{"compound": "ordered ZnSe₀.₇₅S₀.₂₅", "space_group": "No. 160", "method": "r²SCAN", "remark": "signs depend on the cell's orientation", "second-harmonic coefficient (d33) [pm/V]": 22.5, "second-harmonic coefficient (d22) [pm/V]": 15.4, "second-harmonic coefficient (d31) [pm/V]": -10.4}
{"compound": "CaP₇", "space_group": "No. 14", "method": "r²SCAN", "nearest neighbours (P–P) [Å]": 2.18, "nearest neighbours (Ca–P) [Å]": 3.00}